First-principles data

At the r2SCAN level, Zr$_{5}$Ru$_{19}$P$_{12}$ (space group #189) shows a conventional cell volume (36 atoms) of 512.6 Å³.
According to r2SCAN, FeCoSi (space group P-3m1) has a unit cell volume of 64.08 Å³ and a number of atoms in the cell of 6.
At the PBE level, BVCSn (space group #156) shows a unit cell volume (4 atoms) of 53.58 Å³ and a volume per atom of 13.40 Å³.
At the SevenNet-0+D3(BJ) (machine-learned potential) level, monoclinic Ba$_{2}$BiSbO$_{6}$ shows a unit-cell volume (Z = 2) of 318.8 Å³ and a volume per atom of 15.94 Å³.